Calculated properties

HfZrO4 (HZO) in #4 (at 300 K) was studied in r2SCAN meta-GGA, where its 100 × F_cubic/F_harmonic at classical thermal displacements equals 12, its 100 × τ_4ph⁻¹/τ_total⁻¹ for heat-carrying modes equals 3 and its Wigner coherence term as a percentage of total κL equals 5.

Within r²SCAN+U, MgNi2O4 (magnesium nickel oxide) in #141 (at 300 K) is found to have a 100 × F_cubic/F_harmonic at classical thermal displacements of 15, a 100 × τ_4ph⁻¹/τ_total⁻¹ for heat-carrying modes of 2 and a Wigner coherence term as a percentage of total κL of 2.

Mg6Ge2Si in #71 (at 600 K) was studied in r2SCAN meta-GGA, where its 100 × F_cubic/F_harmonic at classical thermal displacements equals 27, its 100 × τ_4ph⁻¹/τ_total⁻¹ for heat-carrying modes equals 11 and its Wigner coherence term as a percentage of total κL equals 11.

Within r2SCAN meta-GGA, BaY2O4 in Pnma (at 300 K) is found to have a 100 × F_cubic/F_harmonic at classical thermal displacements of 15, a 100 × τ_4ph⁻¹/τ_total⁻¹ for heat-carrying modes of 5 and a Wigner coherence term as a percentage of total κL of 7.

Within r2SCAN meta-GGA, Ca2PtN2 (calcium platinum nitride) in #139 (at 300 K) is found to have a 100 × F_cubic/F_harmonic at classical thermal displacements of 20, a 100 × τ_4ph⁻¹/τ_total⁻¹ for heat-carrying modes of 5 and a Wigner coherence term as a percentage of total κL of 1.

Within r2SCAN meta-GGA, gamma-tungstic oxide (at 600 K) is found to have a 100 × F_cubic/F_harmonic at classical thermal displacements of 18, a 100 × τ_4ph⁻¹/τ_total⁻¹ for heat-carrying modes of 17 and a Wigner coherence term as a percentage of total κL of 27.

Within r2SCAN meta-GGA, Ni2GaSeS2 in #1 (at 300 K) is found to have a 100 × F_cubic/F_harmonic at classical thermal displacements of 21, a 100 × τ_4ph⁻¹/τ_total⁻¹ for heat-carrying modes of 15 and a Wigner coherence term as a percentage of total κL of 4.

Within r2SCAN meta-GGA, In3GaN4 (indium gallium nitride) in #8 (at 300 K) is found to have a 100 × F_cubic/F_harmonic at classical thermal displacements of 17, a 100 × τ_4ph⁻¹/τ_total⁻¹ for heat-carrying modes of 6 and a Wigner coherence term as a percentage of total κL of 0.00.

Sr2OsH6 (strontium osmium hydride) in #225 (at 300 K) was studied in r2SCAN meta-GGA, where its 100 × F_cubic/F_harmonic at classical thermal displacements equals 19 and its Wigner coherence term as a percentage of total κL equals 1.

magnesite (magnesium carbonate) in #167 (at 300 K) was studied in r2SCAN meta-GGA, where its 100 × F_cubic/F_harmonic at classical thermal displacements equals 12, its 100 × τ_4ph⁻¹/τ_total⁻¹ for heat-carrying modes equals 12 and its Wigner coherence term as a percentage of total κL equals 2.

Within r2SCAN meta-GGA, zincite (zinc(II) oxide) (at 300 K) is found to have a 100 × F_cubic/F_harmonic at classical thermal displacements of 22, a 100 × τ_4ph⁻¹/τ_total⁻¹ for heat-carrying modes of 14 and a Wigner coherence term as a percentage of total κL of 0.00.

Sr3Fe2O5 (strontium iron oxide) in #71 (at 300 K) was studied in r²SCAN+U, where its 100 × F_cubic/F_harmonic at classical thermal displacements equals 15, its 100 × τ_4ph⁻¹/τ_total⁻¹ for heat-carrying modes equals 7 and its Wigner coherence term as a percentage of total κL equals 9.